Simulation summary

compound, space group, functional, remark, sizes of the largest moments within atomic spheres (V) [μB]
Dy2V2O7, "Fd-3m, cubic", hybrid DFT (HSE06), 4f moments left out, 0.83